First-principles data

r²SCAN run on Rh3Si7 (Im-3m) finished: r²SCAN ΔE_ads(H) = -0.542 eV